First-principles data

PBEsol run on Nb3Au [Pm-3n], +3% biaxial strain in the (111) plane finished: lowest optical phonon at the zone centre (negative if imaginary) = 76.78 cm⁻¹
optB88-vdW run on cubic CuPd2In [Fm-3m, No. 225] finished: lowest optical phonon at the zone centre (negative if imaginary) = 126.7 cm⁻¹
PBEsol run on trigonal Ga8P7As [P3m1, No. 156] finished: lowest optical phonon at the zone centre (negative if imaginary) = 36.65 cm⁻¹, mean lattice thermal conductivity at 300 K = 50.41 W/(m K), lattice thermal conductivity across the c axis at 300 K = 57.81 W/(m K), lattice thermal conductivity along the c axis at 300 K = 35.59 W/(m K), mean lattice thermal conductivity at 300 K with a single isotope of each element = 53.03 W/(m K)
PET-OMat-S (machine-learned potential) run on BaCaZnCd [F-43m] finished: lowest optical phonon at the zone centre (negative if imaginary) = 63.71 cm⁻¹